Task: estimate the DFT (r2SCAN) result for Co₄Pt (I4/m).
Answer: total spin moment 8.07 μB per formula unit

Q: What does r2SCAN+rVV10 give for GaITe₂Zn (Cm)?
A: The total spin moment is 0.00 μB per formula unit.

Q: What does DFT (r2SCAN) give for CaHfNa₂O₄ (Cm)?
A: The total spin moment is 0.00 μB per formula unit.

Task: estimate the DFT (r2SCAN) result for Br₂OSi (P4̄).
Answer: total spin moment 0.00 μB per formula unit

Q: What does BEEF-vdW give for CoFeNiPt (P2/m) (remark: another spin order may be lower)?
A: The total spin moment is 5.55 μB per formula unit.

Task: estimate the optB88-vdW result for Ti5Fe4Rh (P4/mmm) (remark: another spin order may be lower).
Answer: total spin moment 0.58 μB per formula unit

Q: What does DFT (LDA) give for Ni₂Si₃ (P3̄m1)?
A: The total spin moment is 0.00 μB per formula unit.

Task: estimate the SCAN result for CoCu (Pm3̄m) (remark: another spin order may be lower).
Answer: total spin moment 1.80 μB per formula unit

Q: What does PBEsol+SOC give for UMn2Ge2 (I4/mmm) (remark: doubtful: the run may have ended in a false, metastable or unconverged electronic or spin state; other calculations of this phase find no net moment)?
A: The total spin moment is 5.14 μB per formula unit.

Q: What does hybrid DFT (HSE06) give for N₂S₃Sn₂Th₂ (R3̄m)?
A: The total spin moment is 0.00 μB per formula unit.

Q: What does hybrid DFT (HSE06) give for Fe₇Ge (I4/mmm)?
A: The total spin moment is 19.88 μB per formula unit.

Task: estimate the r2SCAN+U result for CuMn6O13 (P-1).
Answer: total spin moment 17.0 μB per formula unit

Task: estimate the DFT (r2SCAN) result for Mg₃MoO₆ (R3).
Answer: total spin moment 0.00 μB per formula unit

Task: estimate the r2SCAN+rVV10 result for RhBi3 (Pnma).
Answer: total spin moment 0.00 μB per formula unit

Task: estimate the DFT (r2SCAN) result for purpurite (MnO₄P).
Answer: total spin moment 0.00 μB per formula unit

Task: estimate the DFT (r2SCAN) result for F₇SrTa (P2₁/m).
Answer: total spin moment 0.00 μB per formula unit

Task: estimate the DFT (r2SCAN) result for AgAsCa₂Ge₂O₁₂Sc₂ (I4₁/acd).
Answer: total spin moment 0.00 μB per formula unit

Task: estimate the DFT (r2SCAN) result for TiCrC2 (P63/mmc).
Answer: total spin moment 0.00 μB per formula unit

Q: What does DFT-PBE give for B2 PrZn (remark: 4f moments left out)?
A: The total spin moment is 0.00 μB per formula unit.

Q: What does DFT (r2SCAN) give for Mg2Zr3N5 (Cmmm)?
A: The total spin moment is 0.00 μB per formula unit.

Task: estimate the r2SCAN+rVV10 result for HoAgTe2 (P-421m) (remark: 4f moments left out).
Answer: total spin moment 0.00 μB per formula unit

Task: estimate the DFT (r2SCAN) result for AlGaPt (Cmce).
Answer: total spin moment 0.00 μB per formula unit

Q: What does DFT (r2SCAN) give for CsF₁₁Pb₅ (Cm)?
A: The total spin moment is 0.00 μB per formula unit.

Task: estimate the r2SCAN+rVV10 result for Cs₃SbTe₄ (I4̄3m).
Answer: total spin moment 0.00 μB per formula unit